{"compound": "monoclinic Ba7Au2N2", "space_group": "C2/m", "method": "r2SCAN meta-GGA", "net spin moment (with spin-orbit coupling) [μB per formula unit]": 0.87}
{"compound": "hexagonal V4SnC2As", "space_group": "P-6m2", "method": "r2SCAN meta-GGA", "net spin moment (with spin-orbit coupling) [μB per formula unit]": 1.01}
{"compound": "monoclinic CsK2Np3S8", "space_group": "Pc", "method": "r2SCAN+rVV10", "net spin moment (with spin-orbit coupling) [μB per formula unit]": 7.64}
{"compound": "monoclinic Tl2CdNp3O12", "space_group": "C2/m", "method": "r2SCAN+U", "net spin moment (with spin-orbit coupling) [μB per formula unit]": 0.95}